First-principles data

compound & space group & functional & remark & strongest Raman line between 120 and 400 cm⁻¹ [cm⁻¹] \\
\hline
lanthanum stannate (La2Sn2O7) & P-1 & r2SCAN meta-GGA & with a line 85% as strong at 292 cm⁻¹ & 319 \\